Computed values

DFT (r2SCAN) run on Sc3Mg3CuGe2 [P-62m] finished: absorptive part of the interband relative permittivity at 0.5 eV = 12, absorptive part of the interband relative permittivity at 0.75 eV = 19, absorptive part of the interband relative permittivity at 1 eV = 36, absorptive part of the interband relative permittivity at 1.25 eV = 28, absorptive part of the interband relative permittivity at 1.5 eV = 25, absorptive part of the interband relative permittivity at 2 eV = 30